Computed values

Formula  Symmetry  Case  Method  Remark  Result
Cu2HgSnS4  I-42m  +2% uniaxial strain along [110]  PET-OMat-S (machine-learned potential)  -  lowest Γ-point phonon frequency excluding acoustic modes (imaginary reported as negative) 42.81 cm^-1
Zr6Co2In  Immm  -  r²SCAN  -  Zr 4d orbital occupancy per atom 3.1; zirconium 4d band centre (filled states only, Fermi level at zero) -1.73 eV; Co 3d orbital occupancy per atom 7.8; cobalt 3d band centre (filled states only, Fermi level at zero) -2.10 eV; In 5s orbital occupancy per atom 1.2; indium 5s band centre (filled states only, Fermi level at zero) -6.31 eV
Y5Sn13  Immm  -  r²SCAN  -  plasma energy ħω_p 3.77 eV; rms band velocity at the Fermi level 6.28 ×10⁵ m/s; product of electrical resistivity ρ and carrier mean free path λ 24.2 ×10⁻¹⁶ Ω m²; ħω_p,min 1.90 eV; largest principal plasma frequency 4.63 eV; resistivity–mean free path product along the best axis 16.8 ×10⁻¹⁶ Ω m²
P-3m1 SiTe2(0001) on Fm-3m Ag(111)  -  -  r2SCAN+rVV10  -  work of separation 1.18 J/m2; shortest interfacial contact distance 2.72 angstrom; Φ(SiTe2) − Φ(Ag) 0.641 eV
Cs2 I6 Na1 Sm1  Fm-3m, cubic  -  r2SCAN+rVV10  -  average partial charge on cesium by Bader partitioning 0.87 e; average partial charge on sodium by Bader partitioning 0.86 e; average partial charge on samarium by Bader partitioning 1.89 e; average partial charge on iodine by Bader partitioning -0.75 e
Ca3TeO6  R-3  -  GGA-PBEsol  -  net magnetic moment μ 0.00 μB per atom
Ag2 Ba1 Mg6  P4/mmm, tetragonal  -  r²SCAN  -  DOS(EF) 0.46 per eV per atom
Pd5 Si3  Amm2, orthorhombic  -  r²SCAN  -  net magnetic moment μ 0.00 μB per atom
Ce1 Cs3 Np3 S8  R-3m, rhombohedral  -  r2SCAN+rVV10  -  saturation magnetic polarisation Js 0.29 T; spin polarisation P(EF) 100 %
Cu3 F1 Li4 Ni1 O7  R3m, rhombohedral  -  r2SCAN+U  -  net magnetic moment μ 0.00 μB per atom
Co2 I1 Pr2 (0001) surface  P6_3/mmc, hexagonal  terminated by a half-occupied layer of I over Pr  r2SCAN+rVV10  -  shift of the outer I atoms toward the vacuum, relative to the slab midplane -0.14 angstrom
B2 Ge2 O5  P1, triclinic  temperature: 600 K  r²SCAN  -  cubic anharmonic force as a percentage of the harmonic force at classical thermal displacements 17; 100 × τ_4ph⁻¹/τ_total⁻¹ for heat-carrying modes 17; coherence contribution to lattice thermal conductivity in percent 38
Al2 As1 Sb1  P-4m2, tetragonal  -  r2SCAN+rVV10  -  B0 66 GPa
Hf4 S5 Te3  Pm, monoclinic  +1.6% uniaxial strain parallel to [100]  LDA  -  DOS within ~0.4 eV of EF 0.169 states/eV per atom
Ga1 La3 Se7 Zn1  P6_3, hexagonal  Vac_Se center, multiplicity 6, Wyckoff letter c, fractional position 0.09, 0.57, 0.73  HSE  further charges may be stable  (+2/0) defect level above the top of the valence band 1.07 eV; (+2/0) defect level below the bottom of the conduction band 1.38 eV
CaZrTaIr2  I-4m2  -  r²SCAN  -  heat of formation -0.69 eV per atom